Within DFT (PBEsol), Lu4Sc2IrO12 in P1, #1 is found to have a cell volume V (19 atoms) of 230.3 Å³ and a volume per atom of 12.12 Å³.